Calculated properties

According to DFT (r2SCAN), CaN2 [I4/mmm] has a volume of the unit cell (Z = 2) of 76.42 Å³.